First-principles data

VBa2S4(001) in P2_1/m, top layer Ba, then S; r2SCAN+rVV10; site-projected magnetic moment of the outermost V atoms 0.67 μ_B